With r²SCAN+U, we obtain for NiMnO(AsO4) (C2/c) a net magnetic moment of 2.0 μB per formula unit.
Calculations on LaYCo2 (Amm2) with optB86b-vdW (remark: other calculations of this phase find no net moment) yield a net moment of 1.07 μB/formula unit.
With DFT-r2SCAN, we obtain for SnSiO4 (I41/amd) a total magnetic moment per formula unit of 0.00 μB.
Calculations on perovskite YTiO3 with r²SCAN+D3 yield a magnetic moment of 1.0 μB per formula unit.
With optB86b-vdW, we obtain for NH4Cl3 (R3m) a total magnetic moment of 0.00 μB/formula unit.
Calculations on Ba5NiBi2 (Pbam) with DFT-r2SCAN (remark: the magnetic order is undecided) yield a magnetic moment of 0.8 μB/formula unit.
With DFT-r2SCAN, we obtain for Ba2Cu3O6 (P2/m) a magnetic moment per formula unit of 0.00 μB.
With DFT-HSE06, we obtain for BaNiO3 (R-3m) a total magnetic moment of 0.00 μB per formula unit.